Computed values

Crystal, Space group, System, Functional, Cleavage energy E_cl [J/m^2]
YInSe3, P3m1, "sheet, 3 layers", rVV10, 0.56